Task: estimate the r2SCAN+rVV10, quasi-harmonic to first order, at constant pressure, with the electrons' part, if any result for orthorhombic TiAsTe (Immm, no. 71).
Answer: constant-pressure heat capacity C_p at 300 K computed with the r2SCAN functional 72.0 J/(mol K)

Task: estimate the DFT-r2SCAN result for monoclinic Sr4Mg3Ir2 (C2/m, no. 12).
Answer: E_hull 58 meV per atom, cohesive energy (E_coh) 3.17 eV/atom, Fermi-level density of states 0.55 per eV per atom, band-structure Sommerfeld coefficient γ_band 11.61 mJ/(mol K²), mass density 4.95 g/cm^3 and ΔH_f (incl. SOC) -0.197 eV/atom

Q: What does DFT-r2SCAN give for zircon-type lutetium vanadate (LuVO4)?
A: The average linear thermal expansion coefficient at 300 K is 3.954 ppm/K, the thermodynamic Grüneisen parameter γ_th at 300 K is 0.747, the Cp (300 K) is 111.06 J/(mol K) and the entropy at 298.15 K is 119.04 J/(mol K).
Experimentally, LuVO4 (I41/amd) has a linear thermal expansion coefficient of 6.34 10⁻⁶/K (zircon, 298 to 1273 K, average over axes, high-temperature XRD).

Q: What does DFT-r2SCAN give for monoclinic Y3Ni3Ga8 (C2/m, no. 12)?
A: The E_hull is 63 meV per atom, the cohesive energy (E_coh) is 4.10 eV/atom, the Fermi-level density of states is 0.36 per eV per atom, the band-structure Sommerfeld coefficient γ_band is 12.0 mJ/(mol K²) and the mass density is 7.03 g/cm^3.